| Crystal | Symmetry | Method | Remark | Total spin moment per formula unit [μB] |
|---|---|---|---|---|
| TmZrGa4 | C2/m | r2SCAN | 4f moments left out | 0.00 |
| monoclinic As7Mg2Mn12 | Pm, No. 6 | r2SCAN | - | 0.00 |
| VP2S6 | P1 | r2SCAN+rVV10 | - | 1.00 |
| tetragonal BiNb2Rh2Sb | P-4m2, No. 115 | r2SCAN-L | - | 0.00 |
| monoclinic AlFe3Ni6 | P21/m, No. 11 | r2SCAN | - | 12.07 |
| hexagonal As2PRu3Ti3 | P-6, No. 174 | r2SCAN+rVV10 | - | 0.00 |
| hexagonal MoS2Se2V | P-6m2, No. 187 | PBE+D3(BJ) | - | 0.68 |
| tetragonal Br4PtTl2 | I4/m, No. 87 | rev-vdW-DF2 | - | 0.00 |